Q: What does r2SCAN+U give for Li4MnPtO6 [C2]?
A: The energy above hull is 5 meV/atom, the density is 5.93 g/cm³ and the formation energy with spin-orbit coupling is -1.885 eV/atom.